| formula | symmetry | functional | result |
|---|---|---|---|
| BaScMg4 | F-43m | r²SCAN | plasma frequency 3.16 eV; v_F,rms 3.96 ×10⁵ m/s; ρλ 20.5 ×10⁻¹⁶ Ω m² |
| Sc4Rh | I4/m | r²SCAN | plasma frequency 2.41 eV; v_F,rms 2.38 ×10⁵ m/s; ρλ 22.9 ×10⁻¹⁶ Ω m²; minimum plasma energy ħω_p 1.87 eV; maximum Drude plasma frequency 3.22 eV; ρλ product along the best axis 13.5 ×10⁻¹⁶ Ω m² |
| ZrCuSn | P63/mmc | r²SCAN | plasma frequency 3.28 eV; v_F,rms 4.79 ×10⁵ m/s; ρλ 22.9 ×10⁻¹⁶ Ω m²; minimum plasma energy ħω_p 2.23 eV; maximum Drude plasma frequency 4.74 eV; ρλ product along the best axis 11.7 ×10⁻¹⁶ Ω m² |
| YCrFe11 | Imm2 | r²SCAN | plasma frequency 3.14 eV; v_F,rms 3.44 ×10⁵ m/s; ρλ 21.0 ×10⁻¹⁶ Ω m²; minimum plasma energy ħω_p 2.85 eV; maximum Drude plasma frequency 3.39 eV; ρλ product along the best axis 18.9 ×10⁻¹⁶ Ω m² |
| La12ZrIn3 | P4/mmm | r²SCAN | plasma frequency 2.37 eV; v_F,rms 2.39 ×10⁵ m/s; ρλ 23.0 ×10⁻¹⁶ Ω m²; minimum plasma energy ħω_p 1.91 eV; maximum Drude plasma frequency 2.57 eV; ρλ product along the best axis 20.2 ×10⁻¹⁶ Ω m² |
| La3Co7B2 | C2/m | r²SCAN | plasma frequency 2.44 eV; v_F,rms 2.41 ×10⁵ m/s; ρλ 21.7 ×10⁻¹⁶ Ω m²; minimum plasma energy ħω_p 2.21 eV; maximum Drude plasma frequency 2.79 eV; ρλ product along the best axis 18.2 ×10⁻¹⁶ Ω m² |
| Sc3Ir2CuAl3 | P-62m | r²SCAN | plasma frequency 4.49 eV; v_F,rms 4.44 ×10⁵ m/s; ρλ 12.2 ×10⁻¹⁶ Ω m²; minimum plasma energy ħω_p 3.14 eV; maximum Drude plasma frequency 6.39 eV; ρλ product along the best axis 6.84 ×10⁻¹⁶ Ω m² |
| Sc2MgGaN | P4/mmm | r²SCAN | plasma frequency 1.26 eV; v_F,rms 3.82 ×10⁵ m/s; ρλ 148 ×10⁻¹⁶ Ω m² |